Calculated properties

KZnB3O6 (P-1), at 300 K
functional: r2SCAN
κ-weighted median phonon lifetime for transport along the most conductive direction: 6.5 ps

triclinic RbAu(SO4)2 (P-1), temperature: 300 K
functional: r2SCAN
median phonon lifetime (heat-carrying modes, minimum-κ direction): 4.7 ps